First-principles data

| Compound | Symmetry | System | Functional | Remark | Result |
|---|---|---|---|---|---|
| BaMgW$_2$O$_8$ | I$\bar{4}$m2, No. 119 | - | r²SCAN+rVV10 | - | ΔH$_f$ -2.53 eV per atom |
| AlN/Al0.625Ga0.375N on AlN(10−10) | - | - | HSE06+SOC | - | conduction band step from AlN to Al$_{0.625}$Ga$_{0.375}$N -0.551 eV; calculated band gap E$_g$ of AlN 5.635 eV; calculated band gap E$_g$ of Al$_{0.625}$Ga$_{0.375}$N 4.707 eV |
| Ba2SeH2 | I4/mmm | -0.5% biaxial strain in the (100) plane | HISS | - | frequency of the lowest Γ-point optical mode (negative values denote imaginary frequencies) 74.36 cm-1 |
| AgZn$_2$AlO$_4$ | I$\bar{4}$2m, No. 121 | - | r2SCAN | - | shortest Al–O bond length 1.77 Å; shortest Zn–O bond length 1.99 Å; shortest Ag–O bond length 2.31 Å |
| Zn$_4$TeSe$_2$S | I$\bar{4}$, No. 82 | - | HSE06+D3 | - | cell volume per atom 22.6 Å^3/atom |
| Rb$_4$HCl$_3$ | Cmmm, No. 65 | - | r²SCAN+D3(BJ)-ATM | doubtful | hole eff. mass (directional harmonic avg.) 5.458 m_e |
| amorphous Ge50Se29Te21 | - | - | r²SCAN with HSE06's shift | a learned potential made the glass; this method failed a lab check: Tauc gap, between like materials | calculated Tauc optical gap 0.451 eV |
| CeAuBi$_2$ | P4/nmm, No. 129 | - | r²SCAN+rVV10 | - | cell volume per atom 26.9 Å^3/atom |
| BaIr$_4$In$_2$Sn$_4$ | I$\bar{4}$2m, No. 121 | Mössbauer hyperfine parameters of 193Ir | r2SCAN | - | chemical isomer shift of Ir relative to iridium metal -0.72 mm/s |
| MgTi$_2$CrIr$_2$Al$_2$ | P$\bar{4}$m2, No. 115 | - | r2SCAN | - | ΔH$_f$ -0.70 eV per atom |
| BiTe2Cl4 | P-1 | - | LDA | doubtful: it relaxed to a cell whose proportions differ from the given one's by over 8% | cell volume per atom 29.7 Å^3/atom |
| HfTi$_2$Ni$_4$Sb$_4$ | I$\bar{4}$2m, No. 121 | electrons as charge carriers | r²SCAN+SOC | The undoped crystal's own electrons and holes change the coefficient by 10 μV/K or more up to 10¹⁸ per cm³ at 600 K and up to 10¹⁹ at 900 K, and the second set's often at heavier doping and lower temperature too. Those values hang on the gap, and on giving electrons and holes the same relaxation time. HSE06 gives these bands a gap of 0.88 eV | maximum PF/τ at 300 K 12 ×10¹⁰ W/(m K² s); maximum PF/τ at 600 K 34 ×10¹⁰ W/(m K² s); maximum PF/τ at 900 K 56 ×10¹⁰ W/(m K² s) |
| PbTa$_2$V$_2$O$_{11}$ | R$\bar{3}$m, No. 166 | - | r2SCAN | has imaginary modes; without LO-TO splitting | highest Γ-point phonon frequency 1043 cm-1 |
| Ti$_5$Mo$_4$Al | P4/mmm, No. 123 | - | MACE-MPA-0 (machine-learned potential) | - | frequency of the lowest Γ-point optical mode (negative values denote imaginary frequencies) 21.70 cm-1 |
| Zr3O | R-3c | - | r2SCAN | - | CIE L* 78; CIE a* 0.00; CIELAB b* 3; chroma in the CIE L*a*b* colour space 3 |
| GaS bilayer | - | - | r²SCAN+rVV10 | this method failed a lab check: work of separation | reversible work of separation per unit interface area 0.24 J/m2 |
| Cs$_2$RbBr$_3$ | P$\bar{3}$m1, No. 164 | - | HSE06 | - | calculated bandgap energy 5.54 eV |
| Cr$_9$Ru$_4$ | R$\bar{3}$m, No. 166 | Mössbauer hyperfine parameters of 99Ru | r2SCAN | - | site-averaged isomer shift δ$_{IS}$ (rel. to Ru metal) 0.00 mm/s |
| BaAuF | Cmcm, No. 63 | - | r²SCAN+rVV10 | - | density of electronic states at ε$_F$ 0.063 per eV per atom |
| In | Fm-3m | (100) surface, ending in In over In | r2SCAN | - | out-of-plane displacement of outer indium atoms (positive away from the slab centre) -0.12 Å |
| B$_4$P$_2$AsSb | R3m, No. 160 | - | HSE06 | - | calculated lowest direct band-gap energy E$_{dir}$ 2.362 eV |
| ilmenite sodium bismuthate | - | - | PBEsol | - | ΔH$_f$ -1.21 eV per atom |
| LaScFe$_2$Ge$_2$C | Cm, No. 8 | - | r2SCAN | - | density of electronic states at ε$_F$ 0.24 per eV per atom |
| Cd$_2$SiSeS$_3$ | P1, No. 1 | - | r2SCAN | - | crystallographic density D$_x$ 4.218 g cm⁻³; mean nearest-neighbour distance 2.278 Å; cell parameter a 5.487 Å; cell length b 5.536 Å; unit cell dimension c 6.728 Å; mean bond length between the Cd site and its 4 nearest neighbours 2.583 Å |